Computed values

[r²SCAN] SrCuScSe3 (Cmcm), at 300 K: lattice thermal conductivity κL in the a direction = 3.2 W m-1 K-1, phonon thermal conductivity along b = 1.4 W m-1 K-1, κL,c = 1.6 W m-1 K-1
[r2SCAN+U] CaMg14CoO16 (P4/mmm), absolute temperature 600 K: κL = 10 W m-1 K-1, monoisotopic lattice thermal conductivity = 10 W m-1 K-1, lattice thermal conductivity κL for 100 nm grains = 6.3 W m-1 K-1, thermal diffusivity of the lattice = 2.5 mm²/s, CV/V = 3.98 MJ/(m³ K), mode-heat-capacity-weighted average anharmonic linewidth as a percentage of frequency = 2.8
[r2SCAN+U] NiTaO4 (P2/c), at 300 K: κL = 7.8 W m-1 K-1, monoisotopic lattice thermal conductivity = 7.8 W m-1 K-1, lattice thermal conductivity κL for 100 nm grains = 5.3 W m-1 K-1, thermal diffusivity of the lattice = 2.6 mm²/s, CV/V = 3.00 MJ/(m³ K), mode-heat-capacity-weighted average anharmonic linewidth as a percentage of frequency = 1.8
[r²SCAN] La2HfO5 (Pnma), at 300 K: lattice thermal conductivity κL in the a direction = 3.8 W m-1 K-1, phonon thermal conductivity along b = 8.7 W m-1 K-1, κL,c = 3.8 W m-1 K-1